orthorhombic In4CuPdSr2 (space group Amm2)
functional: r2SCAN
reflectance at a wavelength of 450 nm: 55 %
reflectance at a wavelength of 550 nm: 55 %
reflectance at a wavelength of 633 nm: 52 %
reflectance at a wavelength of 650 nm: 52 %